AgBa3I2 (space group C2/m)
functional: r²SCAN+rVV10
formation energy relative to the convex hull: 18 meV atom⁻¹
atomisation energy per atom: 3.24 eV per atom
mass per unit volume: 5.06 g/cm3
SOC-corrected formation energy: -1.107 eV per atom

CuFrO (space group Cmcm)
functional: r²SCAN+rVV10
formation energy relative to the convex hull: 0.0 meV atom⁻¹
mass per unit volume: 6.41 g/cm3
SOC-corrected formation energy: -1.049 eV per atom

C6H6BClO2 (space group P2_1/c)
functional: r²SCAN+rVV10
formation energy relative to the convex hull: 185 meV atom⁻¹
atomisation energy per atom: 5.09 eV per atom
mass per unit volume: 1.49 g/cm3

Rb2MnFeBr6 (space group C2/m)
functional: r²SCAN+U+rVV10
formation energy relative to the convex hull: 24 meV atom⁻¹
mass per unit volume: 4.33 g/cm3

Cm2O2(CO3) (space group Cmcm)
functional: DFT (r2SCAN)
formation energy relative to the convex hull: 0.0 meV atom⁻¹
atomisation energy per atom: 6.54 eV per atom
mass per unit volume: 9.11 g/cm3
net magnetic moment: 0.00 μB per formula unit
SOC-corrected formation energy: -2.842 eV per atom

CrBi2TlO6 (space group R3)
functional: r²SCAN+U
formation energy relative to the convex hull: 97 meV atom⁻¹
mass per unit volume: 9.29 g/cm3
SOC-corrected formation energy: -1.336 eV per atom

CdMgS2 (space group Pmn2_1)
functional: DFT (r2SCAN)
formation energy relative to the convex hull: 89 meV atom⁻¹
atomisation energy per atom: 3.33 eV per atom
mass per unit volume: 3.79 g/cm3

SnBaTl2Se4 (space group I-42m)
functional: r²SCAN+rVV10
formation energy relative to the convex hull: 12 meV atom⁻¹
atomisation energy per atom: 3.62 eV per atom
mass per unit volume: 6.77 g/cm3
SOC-corrected formation energy: -0.935 eV per atom

Ba4In2O7 (space group Cmcm)
functional: r²SCAN+rVV10
formation energy relative to the convex hull: 89 meV atom⁻¹
atomisation energy per atom: 5.07 eV per atom
mass per unit volume: 6.10 g/cm3

GdBrCl2 (space group C2/m)
functional: r²SCAN+rVV10
formation energy relative to the convex hull: 52 meV atom⁻¹
atomisation energy per atom: 4.55 eV per atom
mass per unit volume: 3.96 g/cm3

Ag2YF5 (space group Pnma)
functional: DFT (r2SCAN)
formation energy relative to the convex hull: 37 meV atom⁻¹
atomisation energy per atom: 4.57 eV per atom
mass per unit volume: 6.00 g/cm3

IrBa2O4 (space group P2_1/c)
functional: DFT (r2SCAN)
formation energy relative to the convex hull: 67 meV atom⁻¹
atomisation energy per atom: 5.30 eV per atom
mass per unit volume: 6.89 g/cm3
SOC-corrected formation energy: -2.077 eV per atom

Rb2CuMnSe4 (space group Fddd)
functional: r²SCAN+rVV10
formation energy relative to the convex hull: 59 meV atom⁻¹
atomisation energy per atom: 3.36 eV per atom
mass per unit volume: 4.45 g/cm3

CuCrAsO6 (space group P42nm)
functional: r²SCAN+U
formation energy relative to the convex hull: 51 meV atom⁻¹
mass per unit volume: 5.64 g/cm3

NdCdCr2O8 (space group I-4m2)
functional: r²SCAN+U
remark: 4f levels left out
formation energy relative to the convex hull: 30 meV atom⁻¹
mass per unit volume: 4.86 g/cm3
total moment (4f moments not included): 0.00 μB per formula unit

C10H14O3Se (space group P-1)
functional: r²SCAN+rVV10
formation energy relative to the convex hull: 180 meV atom⁻¹
atomisation energy per atom: 4.58 eV per atom
mass per unit volume: 1.76 g/cm3